Computed values

## monoclinic Ca2PbCdCl8 in P2/m, No. 10
r²SCAN shifted to the HSE06 gap + spin-orbit coupling results
photon energy hν at the 1 per micron onset of direct absorption: 4.53 eV
calculated absorption onset relative to the band gap: 0.14 eV
photon energy hν at the 10 per micron onset of direct absorption: 4.56 eV
linear absorption coefficient (direct transitions, 589 nm): 0.00 per μm
η_max of an ideal 0.5 μm thick solar cell (direct transitions only): 0.0 %

## rhombohedral Ag2PtF6 in R-3, No. 148
r²SCAN+rVV10 shifted to the HSE06 gap results
photon energy hν at the 1 per micron onset of direct absorption: 4.26 eV
calculated absorption onset relative to the band gap: 0.07 eV
photon energy hν at the 10 per micron onset of direct absorption: 4.34 eV
linear absorption coefficient (direct transitions, 589 nm): 0.00 per μm
η_max of an ideal 0.5 μm thick solar cell (direct transitions only): 0.0 %

## monoclinic calcium dichromate (CaCr2O7) in P2_1, No. 4
r²SCAN shifted to the HSE06 gap results
photon energy hν at the 1 per micron onset of direct absorption: 3.75 eV
calculated absorption onset relative to the band gap: 0.04 eV
photon energy hν at the 10 per micron onset of direct absorption: 4.21 eV
linear absorption coefficient (direct transitions, 589 nm): 0.00 per μm
η_max of an ideal 0.5 μm thick solar cell (direct transitions only): 0.4 %

## orthorhombic phosphorus pentabromide (PBr5) in Pbcm, No. 57
r²SCAN+rVV10 shifted to the HSE06 gap results
photon energy hν at the 1 per micron onset of direct absorption: 2.89 eV
calculated absorption onset relative to the band gap: 0.11 eV
photon energy hν at the 10 per micron onset of direct absorption: 2.95 eV
linear absorption coefficient (direct transitions, 589 nm): 0.00 per μm
η_max of an ideal 0.5 μm thick solar cell (direct transitions only): 5.7 %

## orthorhombic Zn2(TeO3)F2 in Pnma, No. 62
r²SCAN shifted to the HSE06 gap results
photon energy hν at the 1 per micron onset of direct absorption: 5.41 eV
calculated absorption onset relative to the band gap: 0.00 eV
photon energy hν at the 10 per micron onset of direct absorption: 5.83 eV
linear absorption coefficient (direct transitions, 589 nm): 0.00 per μm
η_max of an ideal 0.5 μm thick solar cell (direct transitions only): 0.0 %

## tetragonal Ba2InO3F in P4/nmm, No. 129
r²SCAN shifted to the HSE06 gap results
photon energy hν at the 1 per micron onset of direct absorption: 4.49 eV
calculated absorption onset relative to the band gap: 0.86 eV
photon energy hν at the 10 per micron onset of direct absorption: 5.01 eV
linear absorption coefficient (direct transitions, 589 nm): 0.00 per μm
η_max of an ideal 0.5 μm thick solar cell (direct transitions only): 0.0 %

## hexagonal La4MnOSe6 in P6_3mc, No. 186
r²SCAN shifted to the HSE06 gap results
photon energy hν at the 1 per micron onset of direct absorption: 2.94 eV
calculated absorption onset relative to the band gap: 0.15 eV
photon energy hν at the 10 per micron onset of direct absorption: 3.54 eV
linear absorption coefficient (direct transitions, 589 nm): 0.00 per μm
η_max of an ideal 0.5 μm thick solar cell (direct transitions only): 5.0 %

## orthorhombic scandium tellurite (Sc2(TeO3)3) in Pnma, No. 62
r²SCAN shifted to the HSE06 gap results
photon energy hν at the 1 per micron onset of direct absorption: 4.60 eV
calculated absorption onset relative to the band gap: 0.03 eV
photon energy hν at the 10 per micron onset of direct absorption: 4.96 eV
linear absorption coefficient (direct transitions, 589 nm): 0.00 per μm
η_max of an ideal 0.5 μm thick solar cell (direct transitions only): 0.0 %

## V4O5F7 in P1
r²SCAN+U shifted to the HSE06 gap results
photon energy hν at the 1 per micron onset of direct absorption: 2.91 eV
calculated absorption onset relative to the band gap: 0.06 eV
photon energy hν at the 10 per micron onset of direct absorption: 3.05 eV
linear absorption coefficient (direct transitions, 589 nm): 0.00 per μm
η_max of an ideal 0.5 μm thick solar cell (direct transitions only): 5.7 %

## Tc2O5F4 in P21/c
r²SCAN+rVV10 shifted to the HSE06 gap results
photon energy hν at the 1 per micron onset of direct absorption: 3.54 eV
calculated absorption onset relative to the band gap: 0.06 eV
photon energy hν at the 10 per micron onset of direct absorption: 3.93 eV
linear absorption coefficient (direct transitions, 589 nm): 0.00 per μm
η_max of an ideal 0.5 μm thick solar cell (direct transitions only): 0.9 %

## trigonal RbPbTmBr6 in P312, No. 149
r²SCAN+rVV10 shifted to the HSE06 gap results
remark: 4f levels left out
photon energy hν at the 1 per micron onset of direct absorption: 4.96 eV
calculated absorption onset relative to the band gap: 0.05 eV
photon energy hν at the 10 per micron onset of direct absorption: 5.05 eV
linear absorption coefficient (direct transitions, 589 nm): 0.00 per μm
η_max of an ideal 0.5 μm thick solar cell (direct transitions only): 0.0 %

## Li3Ca2PaS6 in C2/m
r²SCAN shifted to the HSE06 gap results
photon energy hν at the 1 per micron onset of direct absorption: 3.46 eV
calculated absorption onset relative to the band gap: 0.07 eV
photon energy hν at the 10 per micron onset of direct absorption: 3.79 eV
linear absorption coefficient (direct transitions, 589 nm): 0.00 per μm
η_max of an ideal 0.5 μm thick solar cell (direct transitions only): 1.4 %

## triclinic RaMnP2O7 in P-1, No. 2
r²SCAN+U shifted to the HSE06 gap results
photon energy hν at the 1 per micron onset of direct absorption: 6.21 eV
calculated absorption onset relative to the band gap: 0.84 eV
photon energy hν at the 10 per micron onset of direct absorption: 7.63 eV
linear absorption coefficient (direct transitions, 589 nm): 0.00 per μm
η_max of an ideal 0.5 μm thick solar cell (direct transitions only): 0.0 %

## Ba2P2S6 in P21/c
r²SCAN+rVV10 shifted to the HSE06 gap results
photon energy hν at the 1 per micron onset of direct absorption: 4.42 eV
calculated absorption onset relative to the band gap: 0.12 eV
photon energy hν at the 10 per micron onset of direct absorption: 4.53 eV
linear absorption coefficient (direct transitions, 589 nm): 0.00 per μm
η_max of an ideal 0.5 μm thick solar cell (direct transitions only): 0.0 %

## triclinic C28H34N8O4Se2 in P-1, No. 2
r²SCAN+rVV10 shifted to the HSE06 gap results
photon energy hν at the 1 per micron onset of direct absorption: 3.17 eV
calculated absorption onset relative to the band gap: 0.04 eV
photon energy hν at the 10 per micron onset of direct absorption: 3.21 eV
linear absorption coefficient (direct transitions, 589 nm): 0.00 per μm
η_max of an ideal 0.5 μm thick solar cell (direct transitions only): 2.7 %

## monoclinic Tl2Ni3F8 in C2/m, No. 12
r²SCAN+U shifted to the HSE06 gap results
photon energy hν at the 1 per micron onset of direct absorption: 4.97 eV
calculated absorption onset relative to the band gap: 0.26 eV
photon energy hν at the 10 per micron onset of direct absorption: 5.30 eV
linear absorption coefficient (direct transitions, 589 nm): 0.00 per μm
η_max of an ideal 0.5 μm thick solar cell (direct transitions only): 0.0 %